[r2SCAN+rVV10] RbCeGaS₄ (P2₁/m): mean electron effective mass = 39.00 m_e
[r2SCAN] BaSnF₄ (Cmcm): mean electron effective mass = 1.50 m_e
[optB88-vdW] NaLi₂LaBi₂ (P3̄m1) (remark: doubtful: the gap is so narrow that the bands may be inverted): mean electron effective mass = 0.37 m_e
[PBEsol] MgTiAuLi (F-43m): mean electron effective mass = 0.97 m_e
[r2SCAN] Bi₂ScRhO₆ (P2₁/c): mean electron effective mass = 0.88 m_e
[r2SCAN+rVV10] Cs₂LiAlBi₂ (Ibam): mean electron effective mass = 0.51 m_e
[r2SCAN+rVV10] TiC5H5Cl3 (P21/m): mean electron effective mass = 18.00 m_e
[LDA] Rb₃SiH₇ (P4/mbm): mean electron effective mass = 0.70 m_e
[PBEsol] CdMg3ZnSTe4 (Cm): mean electron effective mass = 0.15 m_e
[OFR2] Ca₂ZrPdO₆ (Fm3̄m) (remark: doubtful): mean electron effective mass = 0.38 m_e
[r2SCAN+rVV10] TlCu₂AsCl₆ (R3̄): mean electron effective mass = 0.67 m_e
[r2SCAN] K₃AuGe₄ (Pmmn): mean electron effective mass = 0.57 m_e
[rVV10] LiH₃S₂ (C2/m): mean electron effective mass = 0.47 m_e
[r2SCAN] KAlSnO₄ (I4̄): mean electron effective mass = 0.50 m_e
[r2SCAN+rVV10] ZrPoO (P4/nmm): mean electron effective mass = 1.30 m_e
[r2SCAN+rVV10] C₁₈H₁₆CdN₁₄O₂ (P1̄): mean electron effective mass = 5.00 m_e
[r2SCAN+U] ZnCr(BO₃)₂ (R3̄): mean electron effective mass = 1.60 m_e
[r2SCAN+rVV10] C₁₈H₁₄N₂O₄ (P1̄): mean electron effective mass = 16.00 m_e
[HISS] Sc₂InY₂N₅ (C2/m): mean electron effective mass = 0.37 m_e
[r2SCAN+rVV10] Al₂SeS₂ (I4₁md): mean electron effective mass = 0.39 m_e
[r2SCAN+rVV10] Cs₂KAlBi₂ (Ibam): mean electron effective mass = 0.14 m_e
[r2SCAN] Cs₂SrCaI₂Br₄ (I4/mmm): mean electron effective mass = 0.35 m_e
[PBEsol] NaSc₂BiO₆ (R3): mean electron effective mass = 0.66 m_e
[r2SCAN+U] LiNiMnO₄ (Imma): mean electron effective mass = 2.30 m_e